Computed values

| Crystal | Space group | Theory | Result |
|---|---|---|---|
| LiGdO2 | No. 141 | PBEsol | unit cell volume (16 atoms) 212.1 Å³; volume per atom 13.26 Å³ |
| Pb4NF4Cl | No. 8 | LDA | unit cell volume 394.8 Å³; number of atoms in the cell 20 |
| ScMgAg2 | No. 225 | r²SCAN | conventional cell volume (Z = 4) 302.2 Å³ |
| Ta2As3 | C2/m | rSCAN | cell volume (20 atoms) 384.1 Å³ |
| InSb3STe5 | No. 8 | optB88-vdW | conventional cell volume 658.9 Å³; number of atoms in the cell 20 |
| Cs2Se2 | Immm | r2SCAN+rVV10 | cell volume V 376.2 Å³; number of atoms in the cell 8 |
| SmPd2Si | Pnma | r²SCAN | volume of the unit cell (Z = 4) 289.1 Å³ |
| Ni2SbBr | No. 187 | PBEsol | volume of the conventional unit cell (Z = 1) 68.36 Å³; volume per atom 17.09 Å³ |
| TaNbP2 | No. 51 | r2SCAN+SOC | unit cell volume 128.7 Å³; number of formula units Z 2; volume per atom 16.09 Å³ |
| SrPdO3 | P63mc | HSE06 | volume of the conventional unit cell 140.4 Å³; number of formula units Z 2; volume per atom 14.04 Å³ |
| YW2B6 | No. 191 | PBEsol | conventional cell volume 84.81 Å³; number of atoms in the cell 9; volume per atom 9.423 Å³ |
| LuYAl2O6 | No. 121 | PBEsol | volume of the unit cell 196.4 Å³; number of atoms in the cell 20 |
| Al3GaN4 | Pm-3m | PBEsol | unit-cell volume 68.66 Å³; number of formula units Z 1 |
| Sn2GeSi5 | No. 25 | PBE | volume of the unit cell 195.1 Å³; number of formula units Z 1 |
| LiZnGe2N4 | No. 82 | r2SCAN+rVV10 | unit cell volume (Z = 2) 178.1 Å³; volume per atom 11.13 Å³ |
| InNbCl3 | No. 148 | r2SCAN+rVV10 | unit cell volume (hexagonal axes) 2278 Å³; number of atoms in the cell 90 |